formula	space group	method	plasma frequency [eV]	rms Fermi velocity [×10⁵ m/s]	resistivity times mean free path [×10⁻¹⁶ Ω m²]	lowest plasma frequency [eV]	highest plasma frequency [eV]	resistivity times mean free path along best axis [×10⁻¹⁶ Ω m²]
orthorhombic Hf2IrRh	Cmcm	r2SCAN meta-GGA	3.88	5.59	19.1	2.11	5.27	10.6